First-principles data

Fe2Co5Ge (Pbam), (010) surface by r²SCAN => γ_surf 1.87 J m⁻²
K3AgHgSb2 (Pc), (301) surface by r²SCAN => γ_surf 0.28 J m⁻²
Sm2MoMn3Ge4 (samarium molybdenum manganese germanide) (C222), (010) face by r²SCAN => γ_surf 1.39 J m⁻²
Ba3Fe2ZrTi2Ge2N6 (P4/nmm), (001) face by PBEsol => γ_surf 0.43 J m⁻²
Ag8Ge (silver germanide) (I4/mmm), (100) face, film thickness 8.6 Å by PBEsol => γ_surf 1.12 J m⁻²
CaCu5-type LaNi5 (P6/mmm), (10-11) face by r²SCAN => γ_surf 1.93 J m⁻²
Zr3Ti2Si3 (P63/mcm), (10-10) surface by r²SCAN => γ_surf 2.19 J m⁻²
NbSe2I2 (C2/m), (010) face by r2SCAN+rVV10 => γ_surf 0.30 J m⁻²
Sr2CdO3 (strontium cadmium oxide) (Cmcm), (100) face by r²SCAN => γ_surf 0.66 J m⁻²
Hf7Cu10 intermetallic (Cmce), (001) face by r²SCAN => γ_surf 2.03 J m⁻²
Ru5Pd2 (R-3m), (0001) surface by r²SCAN => γ_surf 1.30 J m⁻²
Ta6InSb (Pm-3), (210) surface by r²SCAN => γ_surf 2.23 J m⁻²
zinc-blende HgTe, (210) face by r2SCAN+rVV10 => γ_surf 0.35 J m⁻²
Hf2TaGe2 (hafnium tantalum germanide) (P4/mbm), (211) face by r²SCAN => γ_surf 2.00 J m⁻²
K2PtTe2 (potassium platinum telluride) (Immm), (010) face, Te termination above K2Pt by r2SCAN+rVV10 => γ_surf 0.46 J m⁻²
petzite Ag3AuTe2, (310) face by r²SCAN (remark: perhaps lowered by a distortion) => γ_surf 0.35 J m⁻²
Rh2HfSi (rhodium hafnium silicide) (Cmcm), (130) face by r²SCAN => γ_surf 1.88 J m⁻²
Bi3Mn3O11 (Pn-3), (100) surface by r²SCAN => γ_surf 0.85 J m⁻²
In2SiTe (I-42d), (102) face by r²SCAN => γ_surf 0.57 J m⁻²
AgHg2InTe4 (P-42m), (102) surface by r²SCAN => γ_surf 0.22 J m⁻²
MgAg2SiS4 (I-42m), (100) face, film thickness 5.5 Å by MACE-MPA-0+D3(BJ) (machine-learned potential) => γ_surf 0.54 J m⁻²
Ta5Ru intermetallic (C2/m), (20-1) face by r²SCAN => γ_surf 2.71 J m⁻²
AuSnSb (gold tin antimonide) (P2_13), (001) face, film thickness 6.6 Å by HSE06 (remark: doubtful: it includes the strain energy of another functional's geometry) => γ_surf 0.47 J m⁻²
ordered GeTe0.75Se0.25 (R3m), (21-31) face by r2SCAN+rVV10 => γ_surf 0.44 J m⁻²
Fe4Al3Ge (iron aluminum germanide) (P4/mmm), (110) face by r²SCAN => γ_surf 1.26 J m⁻²
SrCaAgIO6 (Pc), (011) face by r²SCAN (remark: may be polar) => γ_surf 0.86 J m⁻²
D019 Fe3Ge, (11-20) face by r²SCAN => γ_surf 1.81 J m⁻²
La2GdHfO5N (Cmc21), (110) surface by r²SCAN => γ_surf 1.15 J m⁻²
rock-salt TiN (Fm-3m), (100) face by r2SCAN+rVV10 => γ_surf 1.82 J m⁻²
Hf7N8 (hafnium nitride) (P-1), (212) face by r²SCAN => γ_surf 1.57 J m⁻²
VW4Si3 (vanadium tungsten silicide) (I4/mcm), (112) face by r²SCAN => γ_surf 2.60 J m⁻²
Nb2CSe2 (P-3m1), (0001) surface by r2SCAN+D4 => γ_surf 0.16 J m⁻²